Calculated properties

monolayer phosphorene on Ga(010)
functional: r2SCAN+rVV10 with HSE06 band edges
remark: the sheet didn't stay whole; this method failed a lab check: a barrier's change between two contacts, against spectra
Schottky barrier to the conduction band: 0.692 eV
Schottky barrier to the valence band: 0.825 eV

MoC (10-10) deposited on LaYO3 (100)
functional: r2SCAN+rVV10 with HSE06 band edges
remark: this method failed a lab check: a barrier's change between two metals on one substrate
Schottky barrier to the conduction band: 2.93 eV
Schottky barrier to the valence band: 3.43 eV

ZrVSi in contact with 3C-SiC (001)
functional: r2SCAN with HSE06 band edges
remark: this method failed its lab check
Schottky barrier to the conduction band: 0.56 eV
Schottky barrier to the valence band: 1.66 eV

Hf3AlN (001) deposited on InGaAs2 (112) [zincblende (110)]
functional: r2SCAN+rVV10 with HSE06 band edges
remark: this method failed a lab check: a barrier's change between two metals on one substrate
Schottky barrier to the conduction band: 0.09 eV
Schottky barrier to the valence band: 0.47 eV

P63/mmc Pt2B(0001) on P-3m1 Sm2O2Se(01-11)
functional: r2SCAN+rVV10 with HSE06 band edges
remark: this method failed a lab check: a barrier's change between two metals on one substrate; 4f levels left out
Schottky barrier to the conduction band: 1.68 eV
Schottky barrier to the valence band: 1.29 eV

Ni2In3 (10-10) deposited on BaSb2O6 (10-12)
functional: r2SCAN+rVV10 with HSE06 band edges
remark: this method failed a lab check: a barrier's change between two metals on one substrate
Schottky barrier to the conduction band: 0.733 eV
Schottky barrier to the valence band: 4.13 eV

Fm-3m GdSb(100) on P-3m1 HfS2(0001)
functional: r2SCAN+rVV10 with HSE06 band edges
remark: this method failed a lab check: a barrier's change between two metals on one substrate; 4f levels left out
Schottky barrier to the conduction band: 0.238 eV
Schottky barrier to the valence band: 1.61 eV

YbIn (110) deposited on cubic ZrO2 (110)
functional: r2SCAN+rVV10 with HSE06 band edges
remark: this method failed a lab check: a barrier's change between two metals on one substrate
Schottky barrier to the conduction band: 0.925 eV
Schottky barrier to the valence band: 4.07 eV

orthorhombic perovskite-type LaScO3 (100) covered by Ti (0001)
functional: r2SCAN+rVV10 with HSE06 band edges
Schottky barrier to the conduction band: 1.15 eV

Fe3Al2Si4 (001) deposited on AlGaN2 (010) [wurtzite (10-10)]
functional: r2SCAN+rVV10 with HSE06 band edges
remark: this method failed a lab check: a barrier's change between two metals on one substrate
Schottky barrier to the conduction band: 2.06 eV
Schottky barrier to the valence band: 2.32 eV

VPt3 in contact with GaAs (001)
functional: r2SCAN with HSE06 band edges
remark: this method failed its lab check
Schottky barrier to the conduction band: 0.68 eV
Schottky barrier to the valence band: 0.55 eV

SrSn (010) deposited on tetragonal BaTiO3 (110)
functional: r2SCAN+rVV10 with HSE06 band edges
remark: this method failed a lab check: a barrier's change between two metals on one substrate
Schottky barrier to the conduction band: 0.02 eV
Schottky barrier to the valence band: 3.26 eV